Simulation summary

## Bi$_{2}$SnIn$_{2}$ [#12]
r2SCAN+rVV10 results
net magnetic moment: 0.00 μB/formula unit